Computed values

| formula | symmetry | case | functional | Sb isomer shift relative to InSb [mm/s] | signed quadrupole coupling constant (QCC) of Sb [mm/s] | EFG V<sub>zz</sub> (Sb) [×10²¹ V/m²] | EFG asymmetry parameter η at the Sb site |
|---|---|---|---|---|---|---|---|
| KCuSbI<sub>6</sub> | C2 | 121Sb Mössbauer resonance | r2SCAN+rVV10 | -5.22 | -1.35 | 3.09 | 0.29 |